According to DFT (r2SCAN), Be2GeSiP4 (I-4) has a high-frequency relative permittivity of 9.15, an ionic dielectric constant ε_ion of 1.18, an index of refraction (n) of 3.02, a linear birefringence of 0.006, a R (below Eg) of 0.253 and an electronic polarizability of 23.8 Å³ per formula unit.
According to DFT (r2SCAN), TiCa5N4F2 (Amm2) has a high-frequency relative permittivity of 4.55, an ionic dielectric constant ε_ion of 7.14, an index of refraction (n) of 2.13, a linear birefringence of 0.081, a R (below Eg) of 0.131 and an electronic polarizability of 24.2 Å³ per formula unit.
According to hybrid DFT (HSE06), Pb2InI5 (lead indium iodide) (I4/mcm) has a high-frequency relative permittivity of 7.14, an index of refraction (n) of 2.67, a linear birefringence of 0.168, a R (below Eg) of 0.207 and an electronic polarizability of 47.4 Å³ per formula unit.
At the hybrid DFT (HSE06) level, Ag2PbO2 (silver lead oxide) (C2/c) shows a high-frequency relative permittivity of 6.16, an index of refraction (n) of 2.48, a linear birefringence of 0.059, a R (below Eg) of 0.181 and an electronic polarizability of 13.3 Å³ per formula unit.
At the r²SCAN and r²SCAN+rVV10 level, BaLaCuSe3 (barium lanthanum copper selenide) (Pnma) shows a high-frequency relative permittivity of 6.60, an ionic dielectric constant ε_ion of 7.06, an index of refraction (n) of 2.57, a linear birefringence of 0.171, a R (below Eg) of 0.193 and an electronic polarizability of 25.7 Å³ per formula unit.
At the r²SCAN+U+rVV10 and HSE06 level, C2H14Mn2N2O10P2 (P1) shows a high-frequency relative permittivity of 2.59, an ionic dielectric constant ε_ion of 4.55, an index of refraction (n) of 1.61, a linear birefringence of 0.040, a R (below Eg) of 0.055 and an electronic polarizability of 22.4 Å³ per formula unit.
According to r²SCAN and r²SCAN+rVV10, MgSb2F12 (C2) has a high-frequency relative permittivity of 2.12, an ionic dielectric constant ε_ion of 2.31, an index of refraction (n) of 1.46, a linear birefringence of 0.008, a R (below Eg) of 0.035 and an electronic polarizability of 12.3 Å³ per formula unit.
At the hybrid DFT (HSE06) level, BaMoN3 (barium molybdenum nitride) (C2/m) shows a high-frequency relative permittivity of 8.94, an index of refraction (n) of 2.99, a linear birefringence of 1.247, a R (below Eg) of 0.249 and an electronic polarizability of 14.5 Å³ per formula unit.
At the r²SCAN+U+rVV10 shifted to the HSE06 gap level, Mn2F7 (manganese fluoride) (C2/c) shows a high-frequency relative permittivity of 14.0, a birefringence in the long-wavelength limit of 4.206, a birefringence at 589 nm of 1.814 and a direct absorption onset at α = 1 μm⁻¹ of 0.57 eV.
According to r²SCAN and r²SCAN+rVV10, PtCr2O8 (platinum chromium oxide) (C2/m) has a high-frequency relative permittivity of 6.36, an ionic dielectric constant ε_ion of 2.41, an index of refraction (n) of 2.52, a linear birefringence of 0.661, a R (below Eg) of 0.187 and an electronic polarizability of 21.1 Å³ per formula unit.
According to hybrid DFT (HSE06), Ba2YInS5 (Cmc21) has a high-frequency relative permittivity of 5.15, an index of refraction (n) of 2.27, a linear birefringence of 0.058, a R (below Eg) of 0.151 and an electronic polarizability of 33.0 Å³ per formula unit.
According to hybrid DFT (HSE06), MgCoPdO4 (magnesium cobalt palladium oxide) (Imma) has a high-frequency relative permittivity of 5.32, an index of refraction (n) of 2.31, a linear birefringence of 0.469, a R (below Eg) of 0.156 and an electronic polarizability of 10.9 Å³ per formula unit.
According to DFT (r2SCAN), CaBi6O20P4 (P-1) has a high-frequency relative permittivity of 4.18, an ionic dielectric constant ε_ion of 25.6, an index of refraction (n) of 2.05, a linear birefringence of 0.066, a R (below Eg) of 0.118 and an electronic polarizability of 51.5 Å³ per formula unit.
At the hybrid DFT (HSE06) level, CdC2O4·3H2O (P-1) shows a high-frequency relative permittivity of 2.43, an index of refraction (n) of 1.56, a linear birefringence of 0.043, a R (below Eg) of 0.048 and an electronic polarizability of 11.5 Å³ per formula unit.
At the hybrid DFT (HSE06) level, CaSb2F8 (C2/m) shows a high-frequency relative permittivity of 2.50, an index of refraction (n) of 1.58, a linear birefringence of 0.078, a R (below Eg) of 0.051 and an electronic polarizability of 13.6 Å³ per formula unit.
At the DFT (r2SCAN) level, Li8PtO6 (lithium platinum oxide) (R-3) shows a high-frequency relative permittivity of 3.69, an ionic dielectric constant ε_ion of 6.23, an index of refraction (n) of 1.92, a linear birefringence of 0.036, a R (below Eg) of 0.099 and an electronic polarizability of 14.2 Å³ per formula unit.